Within vdW-DF-cx, K3BiF6 (space group R3) is found to have a conventional cell volume (hexagonal axes) of 588.5 Å³ and a number of atoms in the cell of 30.
Within PBE+U, CoV2O3F6 (space group C2) is found to have a conventional cell volume (Z = 4) of 649.4 Å³ and a volume per atom of 13.53 Å³.